r2SCAN predicts that Cu$_2$Zn(SO$_3$)$_2$·2H$_2$O [P2$_1$/c] has a Cu 3d orbital occupancy per atom of 9.7, a centre of gravity of the occupied Cu 3d states with respect to the top of the valence band of -0.78 eV, a Zn 3d orbital occupancy per atom of 10, a centre of gravity of the occupied Zn 3d states with respect to the top of the valence band of -5.67 eV, a H 1s orbital occupancy per atom of 0.3 and a centre of gravity of the occupied H 1s states with respect to the top of the valence band of -8.85 eV.